DFT results

When holes in Ba3Ag2S4 (space group C2/m) is calculated with HSE06+SOC, the Seebeck coefficient α for a doping density of 1e+18/cm³ at 600 K is 694 μV/K, the Seebeck coefficient α for a doping density of 1e+19/cm³ at 600 K is 496 μV/K, the Seebeck coefficient α for a doping density of 1e+20/cm³ at 600 K is 302 μV/K and the Seebeck coefficient α for a doping density of 1e+21/cm³ at 600 K is 135 μV/K. We ran r²SCAN+SOC on valence-band holes in calcium oxalate (space group No. 53) (remark: The holes are so heavy that they may hop rather than move in bands, which the calculation assumes) and found that its Seebeck coefficient α for a doping density of 1e+18/cm³ at 600 K is 772 μV/K, its Seebeck coefficient α for a doping density of 1e+19/cm³ at 600 K is 573 μV/K, its Seebeck coefficient α for a doping density of 1e+20/cm³ at 600 K is 374 μV/K and its Seebeck coefficient α for a doping density of 1e+21/cm³ at 600 K is 169 μV/K.